crystal; symmetry; system; theory; remark; result
C16H18CuO10; P-1; -; r²SCAN+rVV10; -; mean combined spin moment of each Cu atom and the polarization it induces 1 μ_B
LaAuCu2; R3m; -; r2SCAN; -; formation energy -0.37 eV atom⁻¹
LiLa4AuO8; Cmmm; -; r2SCAN; without LO-TO splitting; highest optical phonon frequency at Γ 612 1/cm
Ba2SrTeO6; R-3; K on Ba's site; r²SCAN with HSE06 band edges; -; PL FWHM (300 K, electron capture, initial charge 0) 0.72 eV
C10H14N2O8P2Zn2(10-2) surface; P21/c; outermost layer H (out of ZnH), subsurface C (out of CPO), N, H, C and H, from the bulk band edges; r²SCAN+rVV10; -; surface IP 6.67 eV
MgCoGe2O6; P-1; at 600 K; r²SCAN+U; -; "ω at 50% κ_ph accumulation 72 1/cm; ω at 90% κ_ph accumulation 194 1/cm"
NaMgSnCl6; P-31c; -; HSE06; -; largest sphere-integrated Sn moment magnitude 0.27 μ_B
LiGdCr2O8; I-4m2; -; r2SCAN; -; "average Bader volume per Li atom 3.8 Å^3; average Bader volume per Gd atom 13.8 Å^3; average Bader volume per Cr atom 7.0 Å^3; average Bader volume per O atom 15.6 Å^3"
SiBiP; Cc; -; r²SCAN+rVV10; -; "average Bader volume per Si atom 12.6 Å^3; average Bader volume per Bi atom 33.6 Å^3; average Bader volume per P atom 28.4 Å^3"
MnPd2Te3; C2/m; -; r2SCAN; -; "Mn 3d partial density of states at the Fermi level per eV per Mn atom 0.34; Pd 4d partial density of states at the Fermi level per eV per Pd atom 0.48; Te 5s partial density of states at the Fermi level per eV per Te atom 0.017; Te 5p partial density of states at the Fermi level per eV per Te atom 0.64"
SrCuSbOSe2; P21/m; vanadium substituting for Cu; DD-RSH-CAM; -; (1-/1+) CTL below the CBM 0.48 eV
α-NdB3O6; -; conduction electrons; HSE06; -; "S (600 K, doping 1e+18 cm⁻³) -765 μV K⁻¹; S (600 K, doping 1e+19 cm⁻³) -566 μV K⁻¹; S (600 K, doping 1e+20 cm⁻³) -368 μV K⁻¹; S (600 K, doping 1e+21 cm⁻³) -170 μV K⁻¹"
RhZnAl4; I41/amd; -; SevenNet-0 (machine-learned potential); -; wavenumber of the lowest-lying optical phonon at the Brillouin zone centre (negative if imaginary) 73.69 1/cm
In2Ga2AsP2Sb; P2; -; r2SCAN; -; formation energy -0.32 eV atom⁻¹
CsCl-type RhBe; -; -; r2SCAN; -; minimum rhodium–beryllium bond distance d_min 2.39 angstrom
TiCu4ZnGa2; P4/mmm; -; r2SCAN; -; "ε_2 at 3 eV excluding the intraband (Drude) term 15; ε_2 at 5 eV excluding the intraband (Drude) term 8.8"